Simulation summary

AlMoO4 (Cmmm); r²SCAN+U; vib. entropy (50 K): 2.4 J/(mol K); vib. entropy (100 K): 13.8 J/(mol K); vib. entropy (200 K): 49.8 J/(mol K); vib. entropy (298 K): 86.4 J/(mol K); vib. entropy (600 K): 171.6 J/(mol K); vib. entropy (1000 K): 243.6 J/(mol K)
AgPd3O6 (Cmmm); DFT-r2SCAN; formation energy relative to the convex hull: 0.0 meV per atom; atomisation energy per atom: 3.71 eV/atom; electronic DOS g(EF): 0.20 per eV per atom; γ_band: 4.8 mJ/(mol K²); mass density: 7.60 g/cm³